1. Sr2Ir4ZnSb3 in P-4m2: r2SCAN (remark: metallic, and in good metals electrons carry most of the heat) K/G 3.35, longitudinal wave speed cL 4.01 km s⁻¹, transverse sound velocity 1.85 km s⁻¹, average speed of sound 2.09 km s⁻¹, Debye temperature 225 K, κL,min 0.56 W/m·K
2. Fe2Co5Si in Pbam: r²SCAN, with independent particles extinction coefficient k of the film at 248 nm 2.03, optical constant n of the film at a wavelength of 248 nm 1.45
3. Rb2KPuO5 in Immm: r2SCAN modulus of rigidity 13.2 GPa, Young's modulus 36.1 GPa, Poisson's ratio (μ) 0.37, density 5.14 g cm⁻³, K 42.8 GPa, universal anisotropy factor AU 8.1
4. SrMg2Ag2 in I4/mmm: r2SCAN theoretical band gap 0.00 eV
5. Ag5Au2Al in Pbam: r2SCAN real part of the dielectric function at 633 nm -18, dielectric loss factor ε″ at 633 nm wavelength 8.8
6. Ba2MgAs2 in Cmc21: r²SCAN+rVV10 elastic tensor component C11 79.4 GPa, elastic tensor component C12 22.2 GPa, elastic tensor component C13 25.3 GPa, elastic tensor component C22 60.0 GPa, elastic tensor component C23 29.1 GPa, elastic tensor component C33 57.4 GPa
7. amorphous Ge27S30Se28Te15: r²SCAN+rVV10 (remark: a learned potential made the glass) density 3.820 g cm⁻³, Young's modulus 15.517 GPa, average atomic coordination 2.540, bond length (mean) 2.357 Å, E_form -0.186 eV per atom
8. Ca3Ni4Si4 in I-43m: r2SCAN Ca-site Vzz -6.03 ×10²¹ V/m², electric field gradient asymmetry η at the calcium nucleus 0.00, magnitude of e²qQ/h at the Ca site 5.95 MHz, highest nuclear quadrupole resonance frequency of calcium 1.28 MHz, Ni-site Vzz -0.14 ×10²¹ V/m², electric field gradient asymmetry η at the nickel nucleus 0.00
9. Cs2AuZnO in P21/m: r²SCAN+rVV10 C_abs/V of a small sphere in water (400–700 nm) 15 μm²/μm³, C_abs/V of a small sphere in water (700–1350 nm) 12 μm²/μm³
10. SrBiBS4 in C2/m: r²SCAN+rVV10 shifted to the HSE06 gap theoretical blueshift of the absorption onset from the bandgap 0.34 eV, direct absorption onset at α = 10 μm⁻¹ 3.06 eV, direct absorption coefficient at 589 nm 0.00 per μm, ideal solar cell efficiency for a 0.5 μm thick absorber with direct absorption only 7.3 %
11. D022 NbAl3, (110)-plane biaxial strain: -1%: LDA electronic density of states near the Fermi level (within about 0.2 eV) 0.156 states/eV per atom, ⟨vF⟩ 2.951 10⁵ m/s, E_strained − E_unstrained 3.595 meV per atom, average in-plane stress (σxx + σyy)/2 (tensile > 0) -3.702 GPa
12. Sr2AuAl7 in P4mm, neutral vacant aluminum site (Va_Al) (site 4 of 5), 40 atoms per supercell: OFR2 electronic density of states near the Fermi level (within about 0.4 eV) 0.340 states/eV per atom
13. Fe3CoSi4 in P21: r2SCAN modulus of rigidity 152 GPa, Young's modulus 369 GPa
14. tetragonal GeO2 (100)/Si3Ge (210) [diamond structure (310)] junction: r²SCAN+rVV10 with HSE06 band edges valence band discontinuity ΔEv (positive if higher in GeO2) -3.88 eV, conduction band discontinuity ΔEc (positive if higher in GeO2) -0.95 eV
15. CaPdAl6 in P4/mmm, Cu substituting for Pd, 1 in 4: MACE-MPA-0 (machine-learned potential) substitution energy 1.47 eV
16. Ag2TiI6O18 in R-3: r2SCAN elastic tensor component C11 71.2 GPa, elastic tensor component C12 37.1 GPa, elastic tensor component C13 16.9 GPa, elastic tensor component C33 50.9 GPa, elastic tensor component C44 25.0 GPa, elastic tensor component C14 9.5 GPa